At the r2SCAN+rVV10 level, C13H17BrO5S [P21] shows an electrons per atom (filled shells, C 2p) of 2.9, a band centre from the valence band top (filled shells, C 2p) of -4.21 eV, an electrons per atom (filled shells, H 1s) of 0.7, a band centre from the valence band top (filled shells, H 1s) of -4.70 eV, an electrons per atom (filled shells, O 2p) of 4.6 and a band centre from the valence band top (filled shells, O 2p) of -3.36 eV. At the DFT-r2SCAN level, NpHfN$_{2}$Te [P2$_{1}$/m] shows a distance to the next valence band of its spin of 0.27 eV.